Ca-Co-In compound CaCoIn5 (P4/mmm) / r²SCAN / shear modulus: 34.4 GPa / Young's modulus: 86.0 GPa / Poisson ratio: 0.25 / density: 7.08 g/cm³ / hydrostatic bulk modulus: 57.1 GPa / universal anisotropy index: 0.06
barium nickel zinc fluoride (BaNiZnF6) (P312) / PBEsol / lowest optical phonon at the zone centre (negative if imaginary): 73.11 cm⁻¹
NaTlMnBr4 (P21/m) / r2SCAN+U+rVV10 / sizes of spin moments (with spin-orbit coupling, Mn): 4.39 μB
Ag-Au-In compound Ag2Au2In (C2/m) / r²SCAN / permittivity at 633 nm (ε1): -16 / permittivity at 633 nm (ε2): 11
yttrium scandium bismuth selenide (YScBiSe) (R3m) / r2SCAN+rVV10 / mean Bader basin volume (Y): 18.2 Å³ / mean Bader basin volume (Sc): 12.1 Å³ / mean Bader basin volume (Bi): 39.5 Å³ / mean Bader basin volume (Se): 31.9 Å³
Ba-Pd-Au compound Ba8PdAu3 (R-3m) / r2SCAN+rVV10 / formation energy: -0.49 eV/atom
Mg-In-Ga compound Mg4InGa (C2/m) / r²SCAN / reflectance (450 nm): 86 % / reflectance (550 nm): 85 % / reflectance (633 nm): 83 % / reflectance (650 nm): 82 %
scandium hafnium zirconium nitride (ScHf4Zr3N8) (R-3m) / r²SCAN / states at Fermi level with spin-orbit coupling: 0.30 per eV per atom / cohesive energy with spin-orbit coupling: 7.16 eV/atom
titanium molybdenum nitride (Ti3MoN5) (Cmc2_1) / r²SCAN / density: 5.58 g/cm³ / cohesive energy: 6.32 eV/atom / states at Fermi level: 0.20 per eV per atom
olivine-type MgAl2S4 / r²SCAN / rms displacement along one axis at 298 K (Mg): 0.099 Å / rms displacement along one axis at 298 K (Al): 0.088 Å / rms displacement along one axis at 298 K (S): 0.084 Å
PdGaSn3 (C2/m) / r²SCAN / plasma frequency: 4.45 eV / rms Fermi velocity: 7.16 ×10⁵ m/s / resistivity times mean free path: 19.1 ×10⁻¹⁶ Ω m² / lowest plasma frequency: 3.60 eV / highest plasma frequency: 5.34 eV / resistivity times mean free path along best axis: 14.2 ×10⁻¹⁶ Ω m²
magnesium zinc oxide (MgZn4O5) (P3m1) / r²SCAN / bulk over shear modulus: 3.30 / longitudinal sound speed: 6.28 km/s / transverse sound speed: 2.92 km/s / mean sound speed: 3.29 km/s / Debye temperature: 430 K / minimum lattice thermal conductivity: 1.3 W/(m K)
TlGeVI6 (P312) / r2SCAN+U+rVV10 / magnetic moment: 0.00 μB/atom
Sc2AsTe (P6_3/mmc) / r²SCAN / rms displacement along one axis at 298 K (Sc): 0.082 Å / rms displacement along one axis at 298 K (As): 0.075 Å / rms displacement along one axis at 298 K (Te): 0.076 Å
C9H9CuNO2S (P-1) / HSE06 / calculated band gap: 2.64 eV
calcium oxide (CaO3) (Aea2) / r²SCAN / strongest infrared line: 256 cm-1 / strongest infrared line's intensity: 228 km/mol / total infrared intensity: 954 km/mol / highest polar longitudinal frequency: 928 cm-1
Ca-Ni-Sn compound CaNiSn (P2_1/c) / HSE06 / calculated band gap: 0.00 eV
C3IN (P2_1/m) / rVV10 / lowest optical phonon at the zone centre (negative if imaginary): 34.30 cm⁻¹
iron niobium sulfide (FeNb3S6) (P6_322) / r²SCAN / formation energy: -1.20 eV/atom
magnesium vanadium oxide (MgV2O4) (C2/c) / r2SCAN+U / elastic constant (C11): 251 GPa / elastic constant (C12): 157 GPa / elastic constant (C13): 149 GPa / elastic constant (C22): 257 GPa / elastic constant (C23): 152 GPa / elastic constant (C33): 251 GPa
yttrium chromium iodide (YCrI6) (C2) / r2SCAN+U+rVV10 shifted to the HSE06 gap / refractive index at long wavelengths: 2.27 / electronic permittivity: 5.15 / refractive index at 589 nm: 2.74 / birefringence at long wavelengths: 0.063 / birefringence at 589 nm: 0.156 / onset of direct absorption at 1 per μm: 2.13 eV
strontium zirconium lead oxide (SrZrPbO5) (P-1), with the lattice vectors of CaZrPbO5 / HISS+SOC / calculated smallest direct gap: 3.827 eV
lanthanum hafnium boride (LaHfB4) (P6/mmm) / r²SCAN / unscreened plasma energy of free electrons: 5.00 eV / least unscreened plasma energy over polarisations: 3.54 eV / lowest plasmon: 20.89 eV / sunlight absorbed by an opaque piece: 49 % / daylight through a 10 nm film: 23 % / width of hyperbolic range: 0.00 eV
Ba2CeAg5S6 (C2/m) / r²SCAN / mean Bader charge (Ag): 0.34 e / mean Bader charge (Ba): 1.49 e / mean Bader charge (Ce): 1.85 e / mean Bader charge (S): -1.09 e
LaPt4Sn12 (Im-3) / r²SCAN / mean Bader basin volume (La): 25.7 Å³ / mean Bader basin volume (Pt): 25.0 Å³ / mean Bader basin volume (Sn): 24.7 Å³
lutetium copper oxide (Lu2CuO4) (I4/mmm) / r2SCAN+U / energy above hull: 84 meV/atom / density: 9.65 g/cm³
strontium gadolinium protactinium oxide (Sr2GdPaO6) (Fm-3m) / r2SCAN shifted to the HSE06 gap / refractive index at long wavelengths: 1.93 / electronic permittivity: 3.74 / refractive index at 589 nm: 1.97 / Abbe number: 36 / onset of direct absorption at 1 per μm: 5.32 eV / calculated onset above band gap: 0.93 eV
La-Ir-Ag-Ga compound La2IrAgGa (P2_1/m) / r²SCAN / electrons per atom (filled shells, La 5d): 2.1 / band centre from the Fermi level (filled shells, La 5d): -2.25 eV / electrons per atom (filled shells, La 4f): 0.2 / band centre from the Fermi level (filled shells, La 4f): -1.91 eV / electrons per atom (filled shells, Ir 5d): 8.0 / band centre from the Fermi level (filled shells, Ir 5d): -2.69 eV
cerium tin oxide (Ce2SnO) (P4/nmm) / PBEsol+SOC / calculated band gap: 0.00 eV
CrGe (P213) / r²SCAN / vibrational free energy (50 K): 32 meV/atom / vibrational free energy (100 K): 29 meV/atom / vibrational free energy (200 K): 12 meV/atom / vibrational free energy (298 K): -16 meV/atom / vibrational free energy (600 K): -145 meV/atom / vibrational free energy (1000 K): -375 meV/atom
Y6C2SeS3 (C2/m) / r²SCAN / elastic constant (C44): 91.7 GPa / elastic constant (C55): 63.7 GPa / elastic constant (C66): 60.7 GPa / elastic constant (C15): 11.6 GPa / elastic constant (C25): -7.5 GPa / elastic constant (C35): -2.7 GPa
Sc3CoAl3SiGe (P-6) / HSE06 / density of states within about 0.4 eV of the Fermi level: 0.233 states/eV per atom / shear modulus (Hill average): 91.59 GPa / Young's modulus (Hill average): 216.3 GPa / highest zone-centre vibration of the computed cell: 387.9 cm⁻¹ / energy of mixing from Sc3CoAl3Ge2 and Sc3CoAl3Si2 in the P-62m structure: 0.078 meV/atom / Poisson's ratio (Hill average): 0.181